Lu4N2S3 in C2/m
functional: r2SCAN
volume of the unit cell: 354.1 Å³
number of atoms in the cell: 18
volume per atom: 19.67 Å³

HfNb2Mo in Cmmm
functional: MACE-MPA-0 (machine-learned potential)
unit cell volume (Z = 2): 146.7 Å³

Co3AgN in Pm-3m
functional: r2SCAN
unit cell volume (Z = 1): 55.70 Å³
volume per atom: 11.14 Å³

HfV2H in P63/mmc
functional: PBE
cell volume V: 209.4 Å³
number of formula units Z: 4

Na3InTe2 in Pn-3m
functional: r²SCAN+rVV10
volume of the conventional unit cell: 400.7 Å³
number of formula units Z: 2
volume per atom: 33.39 Å³

CdPtInPb in F-43m
functional: PET-OMat-S (machine-learned potential)
volume of the conventional unit cell (Z = 4): 364.5 Å³
volume per atom: 22.78 Å³

NbHf2O6 in P42/mnm
functional: PBEsol
conventional cell volume: 218.6 Å³
number of atoms in the cell: 18

FeCuPt3Pd4 in Fmm2
functional: PBEsol
volume of the unit cell: 507.9 Å³
number of formula units Z: 4
volume per atom: 14.11 Å³